First-principles data

Compound; Space group; System; Method; Remark; Result
M-type lutetium orthotantalate; C2/c, no. 15; Ti_Ta defect; HSE06; further charges may be stable; "trap level Et − Ev (+/-) 0.95 eV; trap depth Ec − Et (+/-) 4.77 eV; trap level Et − Ev (-/2-) 4.94 eV; trap depth Ec − Et (-/2-) 0.78 eV"
As3Be2PSi2; C2, no. 5; O_P defect; HSE06; -; "trap level Et − Ev (+/0) 0.57 eV; trap depth Ec − Et (+/0) 1.03 eV; trap level Et − Ev (0/-) 1.10 eV; trap depth Ec − Et (0/-) 0.50 eV"
Mg6O8Zr; Fm-3m, no. 225; Zr_Mg defect; r2SCAN with HSE06 band edges; The perfect crystal gains by a distortion that a defect or a carrier set off in another calculation, so it is probably unstable at 0 K, and these numbers are for the undistorted form; trap level Et − Ev (-/2-) 6.17 eV
GePdS2Se; C2/m, no. 12; Al_Ge defect; r2SCAN+rVV10 with HSE06 band edges; -; "trap level Et − Ev (0/-) 0.14 eV; trap depth Ec − Et (0/-) 1.91 eV"
CuC2N3 (copper(I) dicyanamide); Cmcm, no. 63; Li_Cu defect; r2SCAN+rVV10 with HSE06 band edges; Its formation energy is below zero at every Fermi level, so either the crystal takes up this defect in bulk, or a competing phase that would limit it isn't listed; "trap level Et − Ev (+/0) 0.37 eV; trap depth Ec − Et (+/0) 3.03 eV"
Bi6O15P2Zn; C2, no. 5; F_O defect, multiplicity 4, Wyckoff letter c, fractional position 0.07, 0.91, 0.71; HSE06; -; "trap level Et − Ev (+/-) 3.66 eV; trap depth Ec − Et (+/-) 0.39 eV"
Ga4TiO8; C2/m; interstitial Ga; HSE06; -; "trap level Et − Ev (3+/+) 3.21 eV; trap depth Ec − Et (3+/+) 1.05 eV"
RhSbSe; P213; interstitial H; r2SCAN with HSE06 band edges; -; "trap level Et − Ev (+/0) 1.14 eV; trap depth Ec − Et (+/0) 0.05 eV"
C16H13ClO2S; P-1, no. 2; N_O defect, crystallographic site 2i, (x, y, z) = (0.16, 0.33, 0.49); HSE06; -; "trap level Et − Ev (0/-) 1.46 eV; trap depth Ec − Et (0/-) 2.02 eV"
CaO6Y2Zr; R3, no. 146; La_Ca defect; r2SCAN with HSE06 band edges; -; "trap level Et − Ev (+/0) 5.37 eV; trap depth Ec − Et (+/0) 0.86 eV; trap level Et − Ev (2-/3-) 6.02 eV; trap depth Ec − Et (2-/3-) 0.21 eV"
Li2O4Rb2Si; P-1, no. 2; Ce_Li defect; DD-RSH-CAM; -; "trap level Et − Ev (3+/2+) 1.45 eV; trap depth Ec − Et (3+/2+) 6.78 eV; trap level Et − Ev (2+/+) 5.82 eV; trap depth Ec − Et (2+/+) 2.42 eV; trap level Et − Ev (+/0) 6.72 eV; trap depth Ec − Et (+/0) 1.51 eV"
γ-GaSe; R3m; Cl on Se's site, site 3a at 0 0 0.48; HSE06; -; "trap level Et − Ev (+/-) 1.25 eV; trap depth Ec − Et (+/-) 0.58 eV"
CdIn4As4S; R3m; O on As's site, site 3a at 0 0 0.95; r2SCAN+rVV10 with HSE06 band edges; -; "trap level Et − Ev (+/0) 0.47 eV; trap depth Ec − Et (+/0) 0.00 eV"
MgSiP2 (magnesium silicon diphosphide); Pna21, no. 33; V_P defect, Wyckoff site 4a, x = 0.1, y = 0.15, z = 0.4; r2SCAN with HSE06 band edges; further charges may be stable; "trap level Et − Ev (0/-) 1.58 eV; trap depth Ec − Et (0/-) 0.97 eV"
MgGeN2 (magnesium germanium nitride); Cm, no. 8; V_N defect, Wyckoff site 2a, x = 0.44, y = 0, z = 0.8; DD-RSH-CAM; further charges may be stable; "trap level Et − Ev (+/0) 3.12 eV; trap depth Ec − Et (+/0) 0.28 eV"
Ba2DySbO6; Fm-3m; Si on Sb's site; r2SCAN with HSE06 band edges; "further charges may be stable; 4f levels left out"; "trap level Et − Ev (0/-) 1.42 eV; trap depth Ec − Et (0/-) 4.21 eV"
Mg2Sb2Sr; P-3m1, no. 164; O_Sb defect; r2SCAN+rVV10 with HSE06 band edges; -; "trap level Et − Ev (+/0) 0.92 eV; trap depth Ec − Et (+/0) 0.58 eV; trap level Et − Ev (0/-) 1.38 eV; trap depth Ec − Et (0/-) 0.12 eV"
SrGa2O4 (strontium gallate); P21/c, no. 14; La_Sr defect, at (0.46, 0.74, 0.15) on a 4e lattice site; HSE06; -; "trap level Et − Ev (+/0) 4.88 eV; trap depth Ec − Et (+/0) 0.05 eV"
wurtzite aluminium nitride; P63mc, no. 186; nearest-neighbor Zr_Al–B_Al pair; PBE0; -; "trap level Et − Ev (2+/+) 0.61 eV; trap level Et − Ev (+/0) 4.70 eV; trap level Et − Ev (0/-) 5.41 eV"
AgTaO3 (silver tantalate); R-3c, no. 167; Ta_Ag defect; r2SCAN with HSE06 band edges; further charges may be stable; "trap level Et − Ev (+/0) 3.37 eV; trap depth Ec − Et (+/0) 0.00 eV"
Ag2BInS4; I-4, no. 82; V_S defect; r2SCAN with HSE06 band edges; -; "trap level Et − Ev (2+/0) 0.44 eV; trap depth Ec − Et (2+/0) 1.71 eV"
α-aluminium oxide; -; nearest-neighbor V_O–V_O pair; PBE0; "v_O–v_O(-4) may not be converged; the host may rearrange around v_O–v_O(-4)"; trap level Et − Ev (2-/4-) 8.48 eV
monoclinic zirconium oxide; -; nearest-neighbor V_Zr–Ge_Zr pair; PBE0; "the host may rearrange around Ge_Zr–v_Zr(-2); Ge_Zr–v_Zr(-4) may not be converged"; trap level Et − Ev (2-/4-) 2.59 eV
N4WZn3; Pmn21, no. 31; Zn_W defect; DD-RSH-CAM; -; "trap level Et − Ev (3-/4-) 3.17 eV; trap depth Ec − Et (3-/4-) 1.04 eV"